First-principles data

crystal & space group & case & functional & remark & result \\
\hline
tetragonal La₂Ni₄AsP₃ & P4̄m2 & - & r²SCAN & - & As quadrupolar coupling constant C_Q (absolute value) 105 MHz; highest pure quadrupole resonance frequency of arsenic 52.7 MHz \\
spodiosite-type Ca₂(PO₄)Cl & - & absolute temperature 300 K & r²SCAN & - & κ_L,a 2.2 W/m·K; phonon thermal conductivity along b 3.9 W/m·K; κ_L along c 2.4 W/m·K \\
monoclinic AcTiTaO₆ & C2 & - & r²SCAN & - & Ta quadrupolar coupling constant C_Q (absolute value) 648 MHz; highest pure quadrupole resonance frequency of tantalum 133 MHz \\
monoclinic CaWSbO₆ & C2/c & - & r2SCAN+U & - & O 2p orbital occupancy per atom 5.0; occupied O 2p band center relative to the valence band maximum -4.18 eV \\
tetragonal Nb₅Se₂ & I4/mmm & - & GFN1-xTB (tight binding) & doubtful: it relaxed to a cell whose proportions differ from the given one's by over 8% & elastic tensor component C33 127.0 GPa; elastic tensor component C44 39.71 GPa; Hill-averaged Poisson ratio 0.271 \\
Fe(NH3)2PO4 & Pnma & - & HSE & - & theoretical min. direct gap 4.08 eV \\
Fm-3m HgF2(100) on Cmcm InVO4(011) & - & - & r2SCAN+rVV10 & - & W_sep 1.47 J/m2; shortest film–substrate distance 2.08 Å; interface dipole potential step ΔV 0.109 eV \\
orthorhombic Pr₃Zn₁₁ & Immm & - & r²SCAN & - & average Bader charge of Pr 1.40 e; average Bader charge of Zn -0.38 e \\